Calculated properties

| crystal | symmetry | case | method | result |
|---|---|---|---|---|
| sodium niobium sulfide NaNbS₂ | P6₃/mmc | - | HSE | theoretical bandgap energy 1.12 eV |
| intermetallic ZnAl₇ | Fm-3m | - | r²SCAN | ρ 3.35 g cm⁻³; energy above the lowest-energy combination of other phases 20 meV per atom; cohesive energy 3.31 eV/atom; DOS(EF) 0.28 per eV per atom |
| YAu2Ga2 | I4/mmm | - | r²SCAN | compression modulus 107 GPa |
| TiSiO₄ (titanium orthosilicate) | I-4m2 | - | GGA-PBE | Poisson's ratio from the Hill-averaged bulk and shear moduli 0.394; longitudinal wave velocity of the polycrystalline aggregate 8.812 km s⁻¹; transverse wave speed cT in a polycrystalline solid 3.693 km s⁻¹; Debye temperature from elastic constants 450.8 K |
| ruthenium rhenium oxide RuReO₄ | P2₁ | - | r²SCAN | net magnetization 0.00 μB/atom |
| Cl₄H₂O₂ | P2₁/c | - | r²SCAN+D4 | ρ 1.82 g cm⁻³ |
| Rb2MgMnH6 | P-3m1 | - | r²SCAN | ρ 2.75 g cm⁻³; cohesive energy 2.30 eV/atom |
| Ge₂O₆Th | R32 | - | r²SCAN | net magnetization 0.00 μB/atom |
| O₇Se₂W | P1 | - | r²SCAN+rVV10 | volume 14.0 A^3/atom |
| C₈Si₇Sn | P3m1 | In_{Si} defect (site 5 of 7), 14.3% In | WC | theoretical occupied-unoccupied gap 0.000 eV |
| NaZn2ScS4 | P-3m1 | - | HSE | theoretical Eg^dir 3.44 eV |
| Y3Ir4Ga4 | Immm | - | GGA-PBE | compression modulus 124 GPa |